- C14H18N4O2S2Si (C2): r2SCAN+rVV10 electron effective mass 3.00 m_e
- MgAs2 (I4122, #98): HSE12s electron effective mass 0.16 m_e
- LuInV2O8 (I-4m2): HSE06 electron effective mass 1.93 m_e
- Cs3RbNa2Sb2 (P3m1, #156): SG4 electron effective mass 0.14 m_e
- C8H6Br2HgN4 (P21/c, #14): r2SCAN+rVV10 electron effective mass 3.40 m_e
- Ba2OBr2 (Ibam, #72): r2SCAN+rVV10 electron effective mass 0.58 m_e
- NaAgSe (Pnma, #62): r2SCAN electron effective mass 0.12 m_e
- Cd2GeSiN4 (I-4, #82): r2SCAN+D3(BJ) electron effective mass 0.23 m_e
- InGaAl5P7 (R3m, #160), +2% isotropic strain within the (0001) plane: r2SCAN+rVV10 electron effective mass 0.35 m_e
- RaMn(PO4)2 (C2/m): r2SCAN+U electron effective mass 16.00 m_e
- Tl2TiI2Cl4 (I4/mmm, #139): r2SCAN+rVV10 electron effective mass 2.70 m_e
- In2AlP2As (P3m1, #156), +1.6% isotropic strain within the (0001) plane: LAK electron effective mass 0.13 m_e
- BiNS2F6 (Cmmm, #65), under +0.75% shear between [100] and [010]: PBEsol+D3 (remark: doubtful) electron effective mass 1.31 m_e
- Ba2H2O2BrCl (P3m1, #156), (2+2) SL: PBEsol electron effective mass 0.39 m_e
- C17H16N2O4S (P-1, #2): r2SCAN+rVV10 electron effective mass 4.20 m_e
- LiInGa2F8 (P-3, #147): r2SCAN electron effective mass 0.70 m_e
- C24H23NO5S (P1): r2SCAN+rVV10 electron effective mass 7.00 m_e
- Zn(OH)F (Pnma): r2SCAN electron effective mass 0.41 m_e
- RbK2LiPb4 (Cmcm, #63): r2SCAN electron effective mass 0.29 m_e
- CuCo4GaS8 (F-43m, #216): r2SCAN electron effective mass 0.95 m_e
- BaCdLa2O5 (Immm, #71): OFR2 electron effective mass 0.81 m_e
- Zn2SnGeO6 (R3): r2SCAN+rVV10 electron effective mass 0.24 m_e
- quadruple perovskite DyCu3Fe4O12 (Im-3): r2SCAN+U electron effective mass 13.00 m_e
- LuBiO4 (C2/c): r2SCAN electron effective mass 0.29 m_e
- Cs4Re6(CN)4S9 (P-1): r2SCAN+rVV10 electron effective mass 7.70 m_e
- K2CuCdF6 (P4/mmm, #123): r2SCAN electron effective mass 20.00 m_e
- GeSnSTe (R3m, #160): PBEsol (remark: doubtful: the gap is so narrow that the bands may be inverted) electron effective mass 0.12 m_e
- BaBiS2F (P4/nmm, #129): vdW-DF3-opt1 electron effective mass 0.18 m_e
- CdSnF6 (R-3, #148): r2SCAN electron effective mass 0.54 m_e
- FeGaCl5 (C2/c, #15): r2SCAN+U+rVV10 electron effective mass 9.60 m_e
- Ruddlesden-Popper Ba2ZrO4 (I4/mmm, #139): LDA (remark: doubtful) electron effective mass 0.49 m_e
- Pb2Cd2S3Te (Amm2, #38): AM05 electron effective mass 0.39 m_e